With r2SCAN+SOC, we obtain for TiPtHg (P4/nmm) a unit-cell volume (Z = 2) of 105.5 Å³ and a volume per atom of 17.59 Å³. Calculations on Ru2GeSi (P4/mmm) with GGA-PBEsol yield a cell volume of 51.69 Å³ and a number of atoms in the cell of 4. With PET-MAD-S 1.6 (machine-learned potential), we obtain for Ti5MoSi2 (P-4m2) a unit cell volume of 120.6 Å³ and a number of atoms in the cell of 8. With EAM (force field), we obtain for hcp Cu (P63/mmc) a unit cell volume (2 atoms) of 23.80 Å³. Calculations on CsInSi7Te12 (P1) with HSE06 yield a cell volume V of 989.3 Å³, a number of atoms in the cell of 21 and a volume per atom of 47.11 Å³. Calculations on CdZn4STe4 (I-4) with LDA+U yield a cell volume of 516.1 Å³, a number of formula units Z of 2 and a volume per atom of 25.80 Å³. Calculations on Ge4Te3Se4 (P-3) with r2SCAN+rVV10 yield a cell volume V of 613.6 Å³ and a number of atoms in the cell of 22. With GGA-PBEsol, we obtain for LaNiNb2O7I (P4/mmm) a volume of the conventional unit cell (12 atoms) of 174.9 Å³. With r2SCAN+rVV10, we obtain for As2Po (P-3m1) a volume of the unit cell of 233.0 Å³, a number of atoms in the cell of 9 and a volume per atom of 25.89 Å³. With GGA-PBEsol, we obtain for SiPtO4 (P2/m) a unit cell volume (Z = 1) of 56.02 Å³. With MACE-MPA-0 (machine-learned potential), we obtain for GdHgAl (P63/mmc) a unit cell volume (Z = 2) of 138.5 Å³ and a volume per atom of 23.08 Å³. With PET-OMat-S (machine-learned potential), we obtain for cobalt(II) telluride (CoTe) (P63/mmc) a cell volume V of 69.97 Å³ and a number of atoms in the cell of 4.